First-principles data

tetragonal BeGeRu [P4/nmm, no. 129] / DFT (r2SCAN) / volume of the conventional unit cell (6 atoms) 74.52 Å³
monoclinic ordered Sn0.5Si2.5N4 [Pm, no. 6] / PBEsol+D3(BJ) / volume of the conventional unit cell (14 atoms) 156.1 Å³ / volume per atom 11.15 Å³
trigonal germanium diselenide (GeSe2) [P-3m1, no. 164] / vdW-DF-cx / volume of the conventional unit cell (3 atoms) 67.83 Å³ / volume per atom 22.61 Å³
orthorhombic HfO9Pb3Ti2 [Cmmm, no. 65] / DFT (r2SCAN) / volume of the conventional unit cell 385.6 Å³ / number of atoms in the cell 30
orthorhombic Al3GaSb4 [Pmm2, no. 25] / DFT-LDA / volume of the conventional unit cell 225.9 Å³ / number of formula units Z 1
orthorhombic Al3Cu2Zn [Cmcm, no. 63] / DFT (r2SCAN) / volume of the conventional unit cell (24 atoms) 342.2 Å³ / volume per atom 14.26 Å³
monoclinic As3Cd2PSi2 [C2, no. 5] / hybrid DFT (HSE06) / volume of the conventional unit cell (16 atoms) 371.8 Å³ / volume per atom 23.24 Å³
monoclinic GeMn2MoO7 [Cm, no. 8] / DFT (PBEsol) / volume of the conventional unit cell 282.3 Å³ / number of atoms in the cell 22 / volume per atom 12.83 Å³
tetragonal Eu2H4Pt [I4/mmm, no. 139] / DFT (r2SCAN) / volume of the conventional unit cell (14 atoms) 188.2 Å³
B2 CaHg / DFT (PBEsol) / volume of the conventional unit cell (2 atoms) 51.52 Å³
trigonal Ga2MgPt2Sc [P-3m1, no. 164] / DFT (PBEsol) / volume of the conventional unit cell 98.18 Å³ / number of formula units Z 1
triclinic Ag13Zn2 [P-1, no. 2] / DFT (r2SCAN) / volume of the conventional unit cell 258.2 Å³ / number of formula units Z 1
cubic NiPtSi [F-43m, no. 216] / MACE-MPA-0 (machine-learned potential) / volume of the conventional unit cell 177.5 Å³ / number of formula units Z 4 / volume per atom 14.79 Å³
K2LiCoH6 [P-3m1] / DFT (PBE) / volume of the conventional unit cell (Z = 1) 131.9 Å³
B20 CoSi [P213] / DFT (r2SCAN) / volume of the conventional unit cell 84.20 Å³ / number of formula units Z 4 / volume per atom 10.53 Å³
trigonal CGe2 [P3m1, no. 156] / MACE-MPA-0 (machine-learned potential) / volume of the conventional unit cell (12 atoms) 182.6 Å³
BaPd3Zn9 [C2/m] / DFT (r2SCAN) / volume of the conventional unit cell (26 atoms) 436.0 Å³
ZB gallium arsenide / hybrid DFT (HSE06) / volume of the conventional unit cell 183.5 Å³ / number of formula units Z 4
hexagonal MoN2Zr [P-6m2, no. 187] / PET-MAD-S 1.6 (machine-learned potential) / volume of the conventional unit cell 43.35 Å³ / number of formula units Z 1 / volume per atom 10.84 Å³
monoclinic AlGa3InSb5 [Cm, no. 8] / DFT-LDA / volume of the conventional unit cell 586.8 Å³ / number of atoms in the cell 20
monoclinic As4Ca3In2 [C2/m, no. 12] / r2SCAN+D3(BJ) / volume of the conventional unit cell (18 atoms) 491.5 Å³ / volume per atom 27.30 Å³
Y4NiAu3 [Pmm2] / DFT (r2SCAN) / volume of the conventional unit cell (Z = 1) 183.5 Å³ / volume per atom 22.94 Å³
SnF3 [Fm-3m] / SevenNet-0 (machine-learned potential) / volume of the conventional unit cell 681.1 Å³ / number of formula units Z 8
rhombohedral F6ScTl [R-3, no. 148] / DFT (PBEsol) / volume of the conventional unit cell (hexagonal axes) 383.3 Å³ / number of formula units Z 3
cubic BRh3Sm [Pm-3m, no. 221] / DFT (r2SCAN) / volume of the conventional unit cell (Z = 1) 74.30 Å³
tetragonal Au2ErSn [I4/mmm, no. 139] / hybrid DFT (HSE06) / volume of the conventional unit cell (8 atoms) 169.4 Å³ / volume per atom 21.17 Å³
tetragonal AgZn [I41/amd, no. 141] / PBEsol+D3(BJ) / volume of the conventional unit cell 116.5 Å³ / number of atoms in the cell 8 / volume per atom 14.57 Å³
Ba3FeNb2O9 [P-3m1] / DFT (PBEsol) / volume of the conventional unit cell (15 atoms) 200.4 Å³
tetragonal O7Pb3Zr2 [I4/mmm, no. 139] / DFT (PBE) / volume of the conventional unit cell 373.8 Å³ / number of formula units Z 2
Zr4RhZn [I422] / DFT (r2SCAN) / volume of the conventional unit cell 236.9 Å³ / number of formula units Z 2
LaYTa2O8 [C2] / DFT (PBEsol) / volume of the conventional unit cell 307.4 Å³ / number of atoms in the cell 24
orthorhombic AgGa3Mg2 [Pmm2, no. 25] / DFT (r2SCAN) / volume of the conventional unit cell (6 atoms) 108.5 Å³